DFT-r2SCAN predicts that BaCa$_3$Pt (#221) has a shear modulus of 14.1 GPa, a Young's modulus of 36.3 GPa, a Poisson ratio of 0.29, a density of 3.93 g/cm³, a hydrostatic bulk modulus of 28.2 GPa and a universal anisotropy index of 0.08.
DFT-HSE06 predicts that AmMg$_2$FeH$_8$ (#164) has a calculated band gap of 0.36 eV.
r2SCAN+rVV10 predicts that Ba$_3$OS$_2$ (#164) has a distance to the next valence band of 0.00 eV.
DFT-r2SCAN predicts that the (011) surface of Tb2Ni2Zn (Immm) (ending in half a plane of Zn over Ni) has a surface energy of 1.34 J/m².
DFT-r2SCAN gives Ba$_2$HgF$_8$ (#71) a nearest neighbours (Hg–F) of 2.00 Å, a nearest neighbours (F–F) of 2.56 Å and a nearest neighbours (Ba–F) of 2.64 Å.
r2SCAN+U gives HgNiO$_2$ (#194) a density of 9.35 g/cm³.
DFT-r2SCAN predicts that Co4MnSe8 (F-43m) (at 300 K) has a cubic forces at classical thermal displacements percent of harmonic of 18, a four phonon percent of heat carrying phonons scattering of 5 and a tunnelling percent of conductivity of 1.
DFT-HSE06 predicts that Sc-site Ga ($\mathrm{Ga_{Sc}}$) in amorphous Sc$_2$O$_3$ (mean across sites) (remark: this method failed its lab check; a learned potential made the glass) has a transition level above valence band (0/-2) of 4.60 eV and a transition level below conduction band (0/-2) of 0.89 eV.
r2SCAN with HSE06 band edges predicts that Er on the Na site ($\mathrm{Er_{Na}}$) in NaErO$_2$ (#15) (site 4e, (x, y, z) = (0, 0.82, 0.25), μ limit with the lowest defect E$_{form}$) has a formation energy with Fermi level at valence band top (charge +2) of -6.93 eV.
DFT-r2SCAN predicts that Sc$_3$IrO (#167) has a resistivity times mean free path along worst axis of 20.4 ×10⁻¹⁶ Ω m² and a spin polarisation of current of 16 %.
r2SCAN shifted to the HSE06 gap predicts that CuTeF6 (P-1) has a refractive index at long wavelengths of 1.79, an electronic permittivity of 3.19, a refractive index at 589 nm of 1.89, a birefringence at long wavelengths of 0.213, a birefringence at 589 nm of 0.326 and a Abbe number of 7.1.
DFT-r2SCAN predicts that Ca$_2$Rh$_2$Ga$_3$Sn (#8) has a states at the Fermi level of 0.46 per eV per atom.
DFT-r2SCAN gives MgTaTeO$_6$ (#163) a net spin moment (with spin-orbit coupling) of 0.98 μB per formula unit.
r2SCAN+rVV10 with HSE06 band edges gives cubic gallium antimonide (110) on monoclinic arsenic triselenide (010) a valence offset (film less substrate) of 1.17 eV and a conduction offset (film less substrate) of -0.184 eV.
DFT-r2SCAN gives Ba2Y(CO3)2F3 (Pbcn) an electronic permittivity of 2.73, an ionic permittivity of 5.96, a refractive index of 1.65, a birefringence of 0.043, a reflectance below the gap of 0.061 and an electronic polarisability of 17.0 Å³ per formula unit.
DFT-r2SCAN predicts that ScHfAg6 (Pmm2) has an absorption of a small sphere in water (400 to 700 nm) of 23 μm²/μm³ and an absorption of a small sphere in water (700 to 1350 nm) of 6.0 μm²/μm³.